r2SCAN+rVV10 shifted to the HSE06 gap run on monoclinic C2H4N4O [P21/c] finished: E_onset (direct absorption, α = 1/μm) = 5.61 eV, calculated absorption onset relative to the band gap = 0.22 eV, E_onset (direct absorption, α = 10/μm) = 5.83 eV, absorption coefficient at 589 nm from direct transitions = 0.00 per μm, photovoltaic efficiency limit of a 0.5 μm film from direct optical transitions = 0.0 %
r2SCAN+U shifted to the HSE06 gap run on triclinic B2Fe2O5 [P1] finished: E_onset (direct absorption, α = 1/μm) = 3.71 eV, calculated absorption onset relative to the band gap = 0.47 eV, E_onset (direct absorption, α = 10/μm) = 5.96 eV, absorption coefficient at 589 nm from direct transitions = 0.00 per μm, photovoltaic efficiency limit of a 0.5 μm film from direct optical transitions = 0.9 %
r2SCAN+U shifted to the HSE06 gap run on trigonal CrInO6Te [P-31c] finished: E_onset (direct absorption, α = 1/μm) = 3.95 eV, calculated absorption onset relative to the band gap = 0.99 eV, E_onset (direct absorption, α = 10/μm) = 4.83 eV, absorption coefficient at 589 nm from direct transitions = 0.00 per μm, photovoltaic efficiency limit of a 0.5 μm film from direct optical transitions = 0.6 %
r2SCAN shifted to the HSE06 gap run on K2C2 [I41/acd] finished: E_onset (direct absorption, α = 1/μm) = 4.89 eV, calculated absorption onset relative to the band gap = 0.37 eV, E_onset (direct absorption, α = 10/μm) = 5.45 eV, absorption coefficient at 589 nm from direct transitions = 0.00 per μm, photovoltaic efficiency limit of a 0.5 μm film from direct optical transitions = 0.0 %
r2SCAN shifted to the HSE06 gap run on monoclinic F6Ge2Sr [C2/c] finished: E_onset (direct absorption, α = 1/μm) = 5.42 eV, calculated absorption onset relative to the band gap = 0.08 eV, E_onset (direct absorption, α = 10/μm) = 5.53 eV, absorption coefficient at 589 nm from direct transitions = 0.00 per μm, photovoltaic efficiency limit of a 0.5 μm film from direct optical transitions = 0.0 %
r2SCAN+U shifted to the HSE06 gap run on monoclinic CrO7P2Rb [P21/c] finished: E_onset (direct absorption, α = 1/μm) = 5.07 eV, calculated absorption onset relative to the band gap = 0.04 eV, E_onset (direct absorption, α = 10/μm) = 6.29 eV, absorption coefficient at 589 nm from direct transitions = 0.00 per μm, photovoltaic efficiency limit of a 0.5 μm film from direct optical transitions = 0.0 %
r2SCAN shifted to the HSE06 gap run on monoclinic NaO8S2Tl [C2/m] finished: E_onset (direct absorption, α = 1/μm) = 4.13 eV, calculated absorption onset relative to the band gap = 0.41 eV, E_onset (direct absorption, α = 10/μm) = 4.43 eV, absorption coefficient at 589 nm from direct transitions = 0.00 per μm, photovoltaic efficiency limit of a 0.5 μm film from direct optical transitions = 0.0 %
r2SCAN shifted to the HSE06 gap run on rhombohedral F6OsRb [R-3] finished: E_onset (direct absorption, α = 1/μm) = 3.83 eV, calculated absorption onset relative to the band gap = 0.00 eV, E_onset (direct absorption, α = 10/μm) = 3.86 eV, absorption coefficient at 589 nm from direct transitions = 0.00 per μm, photovoltaic efficiency limit of a 0.5 μm film from direct optical transitions = 0.2 %
r2SCAN shifted to the HSE06 gap run on monoclinic F8Pb2Sn [C2/m] finished: E_onset (direct absorption, α = 1/μm) = 5.69 eV, calculated absorption onset relative to the band gap = 0.25 eV, E_onset (direct absorption, α = 10/μm) = 5.97 eV, absorption coefficient at 589 nm from direct transitions = 0.00 per μm, photovoltaic efficiency limit of a 0.5 μm film from direct optical transitions = 0.0 %
r2SCAN+U+rVV10 shifted to the HSE06 gap run on triclinic C6H12MnO14P2 [P-1] finished: E_onset (direct absorption, α = 1/μm) = 4.98 eV, calculated absorption onset relative to the band gap = 1.15 eV, E_onset (direct absorption, α = 10/μm) = 5.06 eV, absorption coefficient at 589 nm from direct transitions = 0.00 per μm, photovoltaic efficiency limit of a 0.5 μm film from direct optical transitions = 0.0 %
r2SCAN shifted to the HSE06 gap run on Hg3SnS2F6 [P-3m1] finished: E_onset (direct absorption, α = 1/μm) = 5.06 eV, calculated absorption onset relative to the band gap = 0.53 eV, E_onset (direct absorption, α = 10/μm) = 5.31 eV, absorption coefficient at 589 nm from direct transitions = 0.00 per μm, photovoltaic efficiency limit of a 0.5 μm film from direct optical transitions = 0.0 %
r2SCAN+rVV10 shifted to the HSE06 gap run on rhombohedral Ac3K4NdS8 [R-3m] (remark: 4f levels left out) finished: E_onset (direct absorption, α = 1/μm) = 3.71 eV, calculated absorption onset relative to the band gap = 0.18 eV, E_onset (direct absorption, α = 10/μm) = 3.92 eV, absorption coefficient at 589 nm from direct transitions = 0.00 per μm, photovoltaic efficiency limit of a 0.5 μm film from direct optical transitions = 0.5 %
r2SCAN+rVV10 shifted to the HSE06 gap run on trigonal Br6LiMgSc [P-31c] finished: E_onset (direct absorption, α = 1/μm) = 4.38 eV, calculated absorption onset relative to the band gap = 0.10 eV, E_onset (direct absorption, α = 10/μm) = 4.52 eV, absorption coefficient at 589 nm from direct transitions = 0.00 per μm, photovoltaic efficiency limit of a 0.5 μm film from direct optical transitions = 0.0 %
r2SCAN+rVV10 shifted to the HSE06 gap run on triclinic C18H18N8Pd [P-1] finished: E_onset (direct absorption, α = 1/μm) = 3.27 eV, calculated absorption onset relative to the band gap = 0.00 eV, E_onset (direct absorption, α = 10/μm) = 3.36 eV, absorption coefficient at 589 nm from direct transitions = 0.00 per μm, photovoltaic efficiency limit of a 0.5 μm film from direct optical transitions = 2.3 %
r2SCAN+U+rVV10 shifted to the HSE06 gap run on monoclinic Cl8Fe2Hg [C2/m] finished: E_onset (direct absorption, α = 1/μm) = 3.39 eV, calculated absorption onset relative to the band gap = 0.15 eV, E_onset (direct absorption, α = 10/μm) = 3.56 eV, absorption coefficient at 589 nm from direct transitions = 0.00 per μm, photovoltaic efficiency limit of a 0.5 μm film from direct optical transitions = 1.8 %